{"formula": "Cu(BF4)F", "sg": "No. 85", "xc": "r2SCAN+U", "energy above hull [meV/atom]": 11, "density [g/cm³]": 3.71}
{"formula": "β-silicon nitride", "sg": "No. 176", "case": "Ti-Ge pair (Ti_{Si}–Ge_{Si})", "xc": "HSE06 hybrid DFT", "remark": "Ge_Si–Ti_Si(-3) has rearranged away from the named sites; some electrons of Ge_Si–Ti_Si(-3) may be the host's own", "metastable transition level above valence band (-2/-3) [eV]": 4.70, "metastable transition level below conduction band (-2/-3) [eV]": 1.08}
{"formula": "CaIn5O8", "sg": "No. 216", "xc": "r2SCAN meta-GGA", "mean Bader charge (Ca) [e]": 1.59, "mean Bader charge (In) [e]": 1.82, "mean Bader charge (O) [e]": -1.33}
{"formula": "Ti2Pd3Al", "sg": "Cmmm", "xc": "r2SCAN meta-GGA", "mean Bader basin volume (Ti) [Å³]": 10.7, "mean Bader basin volume (Pd) [Å³]": 20.8, "mean Bader basin volume (Al) [Å³]": 6.9}
{"formula": "Ba3Sr2Mg3", "sg": "No. 71", "xc": "r2SCAN meta-GGA", "elastic constant (C44) [GPa]": 6.2, "elastic constant (C55) [GPa]": 14.3, "elastic constant (C66) [GPa]": 14.1}
{"formula": "Ca2SiSe4", "sg": "No. 40", "case": "evaluated at temperature T = 300 K", "xc": "r2SCAN+rVV10", "frequency below which heat is carried (50%) [cm-1]": 49, "frequency below which heat is carried (90%) [cm-1]": 186}
{"formula": "Co4RhPt", "sg": "C2", "xc": "r2SCAN meta-GGA", "density [g/cm³]": 12.07, "energy above competing phases [meV/atom]": 56, "cohesive energy [eV/atom]": 5.04, "states at Fermi level [per eV per atom]": 0.82}
{"formula": "Na2AgScF6", "sg": "No. 146", "xc": "HSE06 hybrid DFT", "calculated band gap [eV]": 5.23}